{"formula": "amorphous Ge–Te–Se (34 at.% Ge, 23 at.% Te and 43 at.% Se)", "xc": "r²SCAN+rVV10", "remark": "a learned potential made the glass; this method failed its lab check; its conductivities tend to be low", "AF thermal conductivity at 600 K [W/m·K]": 0.141}
{"formula": "La3ReO8", "sg": "#63", "xc": "r²SCAN shifted to the HSE06 gap", "direct absorption onset at α = 1 μm⁻¹ [eV]": 3.27, "calculated offset of the absorption onset above the band gap [eV]": 0.05, "direct absorption onset at α = 10 μm⁻¹ [eV]": 3.58, "direct-transition absorption coefficient α(589 nm) [per μm]": 0.00, "theoretical maximum power conversion efficiency of a 0.5 μm thick solar cell from direct absorption [%]": 2.3}
{"formula": "Co3Ni7", "sg": "C2/m", "xc": "r2SCAN", "plasma frequency ω_p [eV]": 6.51, "rms Fermi velocity ⟨v_F²⟩^(1/2) [×10⁵ m/s]": 4.44, "figure of merit ρ_0λ [×10⁻¹⁶ Ω m²]": 7.23, "smallest intraband plasma frequency [eV]": 6.26, "ω_p,max [eV]": 6.78, "ρ × λ (best axis) [×10⁻¹⁶ Ω m²]": 6.33}
{"formula": "Li4OCl2", "sg": "#139", "xc": "r²SCAN+D3(BJ)-ATM", "V/N [Å3/atom]": 12.9}
{"formula": "WRu3", "sg": "#194", "xc": "r2SCAN", "mean Bader charge on tungsten atoms [e]": 0.89, "mean Bader charge on ruthenium atoms [e]": -0.30}
{"formula": "TiV2", "case": "(10-10)-oriented film, film thickness ~13 Å", "xc": "HSE06", "electron work function [eV]": 4.10}
{"formula": "LaYZn2Ga2", "sg": "#164", "xc": "r2SCAN", "E_form [eV per atom]": -0.65}
{"formula": "Sc2NiIn2Sn4", "sg": "Cmmm", "xc": "r2SCAN", "bulk modulus K [GPa]": 73}
{"formula": "SbInO3", "sg": "#33", "xc": "PBEsol", "effective mass of electrons [m0]": 1.52}
{"formula": "Li2SnF6", "sg": "P321", "case": "-1% biaxial strain in the (10-10) plane", "xc": "HSE06", "remark": "doubtful: the cell isn't fully relaxed", "V/N [Å3/atom]": 11.5}
{"formula": "CaBr2·6H2O", "sg": "#150", "xc": "r²SCAN+rVV10 and r²SCAN", "largest longitudinal piezoelectric stress constant [C/m²]": 0.01, "largest longitudinal piezoelectric charge coefficient [pC/N]": 0.5, "highest shear-mode piezoelectric charge coefficient [pC/N]": 3.0, "absolute value of the hydrostatic piezoelectric charge coefficient [pC/N]": 0.0, "effective g_33 along the optimum direction [mV m/N]": 9.9, "max. coupling kt² [%]": 0.0}
{"formula": "LaMo3(BO3)4", "sg": "R32", "xc": "r²SCAN+U and HSE06", "maximum TSM electromechanical coupling k² [%]": 9.4, "maximum e_31,f of a clamped film [C/m²]": 1.07, "maximum piezoelectric energy-harvesting figure of merit (FOM) [GPa]": 11.2}